Calculated properties

cubic MgTi2O4 was studied in BEEF-vdW, where its volume of the unit cell equals 628.9 Å³ and its number of formula units Z equals 8.
Within LAK, TiAs (titanium arsenide) (space group P-6m2, No. 187) is found to have a volume of the conventional unit cell (2 atoms) of 36.22 Å³.
Hf1 Si4 Ti3 (space group Pmc21, No. 26) was studied in r²SCAN, where its cell volume equals 245.6 Å³, its number of formula units Z equals 2 and its volume per atom equals 15.35 Å³.
GeSb2Te4 (space group R-3m) was studied in PET-MAD-S 1.6 (machine-learned potential), where its cell volume (hexagonal axes) equals 628.2 Å³ and its number of formula units Z equals 3.
Within r²SCAN, Al2 Cu1 Rh1 (space group P4/mmm, No. 123) is found to have a cell volume of 52.36 Å³, a number of formula units Z of 1 and a volume per atom of 13.09 Å³.
Ag2 Hg1 S3 Sn1 Te1 (space group Cm, No. 8) was studied in r²SCAN+rVV10, where its unit cell volume equals 416.8 Å³, its number of atoms in the cell equals 16 and its volume per atom equals 26.05 Å³.
Rb2Na2Cu2SbP (space group Pm) was studied in PBEsol, where its cell volume V equals 208.1 Å³ and its number of atoms in the cell equals 8.
Bi5 Se12 Y3 (space group Pm, No. 6) was studied in r²SCAN+rVV10, where its cell volume (20 atoms) equals 580.0 Å³.
Within GFN1-xTB (tight binding), Si7 Sn1 (space group Cm, No. 8) is found to have a unit cell volume of 368.1 Å³ and a number of formula units Z of 2.
LiSrCuClF5 (space group P1) was studied in PBEsol, where its volume of the conventional unit cell (Z = 1) equals 128.6 Å³.
C7H8Br2Pd (space group Pnma) was studied in r²SCAN+rVV10, where its unit cell volume equals 821.5 Å³ and its number of atoms in the cell equals 72.
Within LDA, B1 In1 N4 Sc2 (space group P2/m, No. 10) is found to have a cell volume of 97.79 Å³ and a number of formula units Z of 1.
Ru3 Ta1 (space group Pm-3m, No. 221) was studied in r²SCAN+SOC, where its conventional cell volume equals 58.06 Å³ and its number of atoms in the cell equals 4.
Hf3 O8 Zr1 (space group Amm2, No. 38) was studied in PET-OMAD-S (machine-learned potential), where its volume of the unit cell equals 262.1 Å³ and its number of atoms in the cell equals 24.
Within LDA, GaBP2 (space group P-4m2) is found to have a volume of the unit cell of 61.48 Å³, a number of formula units Z of 1 and a volume per atom of 15.37 Å³.
Within r²SCAN+rVV10, CsRbInSb2 (space group Pnma) is found to have a unit cell volume (40 atoms) of 1682 Å³.